First-principles data

At the r2SCAN level, hexagonal Mn6GaGe (P-6m2) shows a resistivity times mean free path along worst axis of 19.4 ×10⁻¹⁶ Ω m² and a spin polarisation of current of -22 %.
According to r2SCAN, La3Pt2Sn4 (C2/m) has a resistivity times mean free path along worst axis of 38.7 ×10⁻¹⁶ Ω m².
At the r2SCAN level, tetragonal LaCrFeC2 (I-4m2) shows a resistivity times mean free path along worst axis of 17.6 ×10⁻¹⁶ Ω m² and a spin polarisation of current of 2 %.
According to r2SCAN, orthorhombic ordered W0.8125Mo0.1875 (Amm2) has a resistivity times mean free path along worst axis of 10.1 ×10⁻¹⁶ Ω m².
According to r2SCAN, tetragonal La5Ru2Ir (I4/mcm) has a resistivity times mean free path along worst axis of 24.9 ×10⁻¹⁶ Ω m².
According to r2SCAN, tetragonal Y2MnNi3Ga4 (P-4m2) has a resistivity times mean free path along worst axis of 55.4 ×10⁻¹⁶ Ω m².
According to r2SCAN, tetragonal Ce2WN4 (I4/mmm) has a resistivity times mean free path along worst axis of 52.3 ×10⁻¹⁶ Ω m².
At the r2SCAN level, Sc3Mg12Zr (P4/mmm) shows a resistivity times mean free path along worst axis of 19.3 ×10⁻¹⁶ Ω m².
At the r2SCAN level, triclinic CuAg3In (P-1) shows a resistivity times mean free path along worst axis of 12.6 ×10⁻¹⁶ Ω m².
According to r2SCAN, Ba2Ag3AuZn4 (P-4m2) has a resistivity times mean free path along worst axis of 25.8 ×10⁻¹⁶ Ω m².